Compound, Symmetry, Method, Remark, Result
Sr2HfSnO6, I4/m, SevenNet-0 (machine-learned potential), -, conventional cell volume (Z = 2) 276.8 Å³
CaMg3H4N4, P2, PBEsol+D3(BJ), -, volume of the conventional unit cell 119.0 Å³; number of atoms in the cell 12; volume per atom 9.917 Å³
CdPt5P, P4/mmm, PET-OMat-S (machine-learned potential), -, unit cell volume 112.6 Å³; number of formula units Z 1
Al3P2As, P3m1, PET-OMat-S (machine-learned potential), -, cell volume V (Z = 1) 130.4 Å³
GeSi7, R3, PBEsol, -, volume of the conventional unit cell (hexagonal axes) 439.1 Å³; number of formula units Z 3
ScRhH6, R-3m, PBEsol, -, unit cell volume (hexagonal axes) 169.0 Å³; number of atoms in the cell 24
CaCdMn8As4, P2/m, PBEsol, "doubtful: the cells may be in different spin or electronic states, so their differences needn't come from the stated change", conventional cell volume (Z = 1) 208.4 Å³
MgCu2-type SrAl2, -, PBE, -, unit cell volume (Z = 8) 570.8 Å³; volume per atom 23.78 Å³